Simulation summary

compound, space group, method, energy above the hull (EAH) [meV atom⁻¹], E_coh [eV per atom], DOS(EF) [per eV per atom], band-structure Sommerfeld coefficient γ_band [mJ/(mol K²)], density [g/cm^3]
ScMg2Rh, Cmcm, DFT (r2SCAN), 99, 3.66, 0.55, 5.24, 4.16
magnesium rhodium aluminum silicide Mg2Rh4AlSi, P4/mmm, DFT (r2SCAN), 0.0, 5.06, 0.18, 3.44, 7.96